Simulation summary

monoclinic HfZrO₄(001)/TaC(100) / r2SCAN+rVV10 (remark: an idealized interface; this method failed its lab check) / inverse interface capacitance with frozen ions: -0.2 m²/F / added equivalent oxide thickness with frozen ions: -0.1 Å
tetragonal ZrO₂(101)/NiAl(111) / r2SCAN+rVV10 (remark: an idealized interface; this method failed its lab check) / inverse interface capacitance with frozen ions: -0.4 m²/F / added equivalent oxide thickness with frozen ions: -0.1 Å
orthorhombic SrZrO₃(010)/WC(10-10) / r2SCAN+rVV10 (remark: an idealized interface; this method failed its lab check) / inverse interface capacitance with frozen ions: -0.7 m²/F / added equivalent oxide thickness with frozen ions: -0.2 Å
Pnma SrZrO3(010) on Pnma SrRuO3(010) / r2SCAN+rVV10 (remark: an idealized interface; this method failed its lab check) / inverse interface capacitance with frozen ions: 0.0 m²/F / added equivalent oxide thickness with frozen ions: 0.0 Å